According to r²SCAN, GaAu<sub>3</sub>Pd<sub>4</sub> (space group I4/mmm, No. 139) has a modulus of rigidity (G) of 39.9 GPa, an E-modulus of 111 GPa, a Poisson's ratio of 0.39, a density ρ of 14.3 g/cm^3, a modulus of hydrostatic compression of 166 GPa and a universal elastic anisotropy index of 2.5.
According to r²SCAN, Ru<sub>6</sub>LaCaB<sub>4</sub> (space group Pmmm, No. 47) has a modulus of rigidity (G) of 93.8 GPa, an E-modulus of 246 GPa, a Poisson's ratio of 0.31, a density ρ of 8.60 g/cm^3, a modulus of hydrostatic compression of 216 GPa and a universal elastic anisotropy index of 0.21.
At the r²SCAN level, Ni<sub>3</sub>Mg (space group R-3m, No. 166) shows a modulus of rigidity (G) of 68.7 GPa, an E-modulus of 178 GPa, a Poisson's ratio of 0.30, a density ρ of 6.62 g/cm^3, a modulus of hydrostatic compression of 146 GPa and a universal elastic anisotropy index of 0.26.
According to r²SCAN, RuNi<sub>3</sub>Y<sub>4</sub>Si<sub>4</sub> (space group P-4m2, No. 115) has a modulus of rigidity (G) of 57.3 GPa, an E-modulus of 145 GPa, a Poisson's ratio of 0.26, a density ρ of 5.75 g/cm^3, a modulus of hydrostatic compression of 99.2 GPa and a universal elastic anisotropy index of 1.0.